First-principles data

With r2SCAN, we obtain for CuP2 in P21/c, monoclinic a total spin moment per formula unit of 0.00 μB.
Calculations on Mg2MnNb2O8 in C2/c with PBE+U yield a net moment of 0.00 μB/formula unit.
Calculations on ScAuSb in P63/mmc, hexagonal with r2SCAN yield a total magnetic moment per formula unit of 0.00 μB.
With r2SCAN, we obtain for HoCuIn in P-62m, hexagonal (remark: 4f moments left out) a net moment of 0.00 μB/formula unit.
Calculations on Ba4IrSn in C2/c, monoclinic with r2SCAN yield a net moment m per formula unit of 0.84 μ_B.
With r2SCAN+rVV10, we obtain for K3BAs2 in R-3c a total spin moment of 0.00 μB/formula unit.
With r2SCAN, we obtain for Na3Y4AgSe6S2 in R-3m a magnetic moment of 0.00 μB per formula unit.
Calculations on Ba7Ca8GeO16 in Pmn21 with r2SCAN0 yield a magnetic moment of 0.00 μB per formula unit.
With r2SCAN, we obtain for CuZn32Se32 in R3m, rhombohedral a total spin moment per formula unit of 0.00 μB.
With r2SCAN+rVV10, we obtain for Cs2C14Te3 in P-1, triclinic a magnetic moment per formula unit of 0.00 μB.
With r2SCAN+D4, we obtain for GdAl2 in Fd-3m a net magnetic moment of 7.57 μB/formula unit.
Calculations on La2FeAlO6 in I4/m, tetragonal with optB86b-vdW+SOC (remark: not the ground state) yield a magnetic moment of 2.57 μB/formula unit.
Calculations on MoO(PO4) in P4/n with r2SCAN yield a net moment m per formula unit of 0.00 μ_B.
With HSE06, we obtain for ZrCoNiSi2 in I-4m2, tetragonal (remark: other calculations of this phase find no net moment) a total magnetic moment of 1.65 μB/formula unit.
With EV93, we obtain for Fe2BC in P-6m2, hexagonal a net magnetic moment of 0.33 μB/formula unit.
Calculations on LiTi2Cl6 in P-1, triclinic with r2SCAN+rVV10 yield a total spin moment per formula unit of 3.00 μB.
Calculations on Sn2SbAs3 in P-3m1 with r2SCAN+rVV10 yield a magnetic moment of 0.00 μB/formula unit.
Calculations on Chevrel-phase LaMo6Se8 with r2SCAN (remark: the magnetic order is undecided) yield a magnetic moment per formula unit of 0.69 μB.
Calculations on MnAu6Ag2 in C2/m, monoclinic with r2SCAN yield a magnetic moment of 4.40 μB/formula unit.
With r2SCAN, we obtain for Y4CoSe3 in Pm-3m, cubic a total magnetic moment of 0.00 μB per formula unit.
With r2SCAN, we obtain for Ho5Si3C in P63/mcm, hexagonal (remark: 4f moments left out) a total spin moment of 0.00 μB per formula unit.
With r2SCAN+rVV10, we obtain for Hg2TaOF4 in P-1 a total magnetic moment of 0.00 μB per formula unit.
With r2SCAN, we obtain for LaCrC2 in Amm2 a net magnetic moment of 0.00 μB/formula unit.
With r2SCAN, we obtain for Sr2CdReO6 in Fm-3m, cubic (remark: another spin order may be lower) a magnetic moment per formula unit of 1.0 μB.